PET-OMat-S+D3(BJ) (machine-learned potential) predicts that PbCdSeTe (P3m1) (at 4.5 GPa) has a lowest zone-center optical phonon frequency (negative if imaginary) of 14.86 cm⁻¹.